Calculated properties

r2SCAN+rVV10 with HSE06 band edges predicts that the Au (100)/ScN (100) interface (remark: this method failed a lab check: a barrier's change between two metals on one substrate) has an n-type SBH of 0.295 eV and a p-type SBH of 0.628 eV.
hybrid DFT (HSE06) gives Li5Zn2GaN4 [I-4] a calculated band gap of 2.7 eV.
DFT (r2SCAN) gives As<sub>3</sub>N<sub>5</sub> [#15] a directionally averaged hole effective mass (harmonic mean) of 1.027 m_0.
DFT (r2SCAN) gives Mg<sub>3</sub>CuAu<sub>6</sub> [#11] a Drude plasma frequency of 5.94 eV, a root-mean-square Fermi velocity of 9.33 ×10⁵ m/s, a resistivity–mean free path product (ρλ) of 13.8 ×10⁻¹⁶ Ω m², an ω<sub>p</sub>,min of 4.81 eV, a maximum plasma energy ħω_p of 7.12 eV and a product of resistivity and electron mean free path along the most favourable axis of 9.98 ×10⁻¹⁶ Ω m².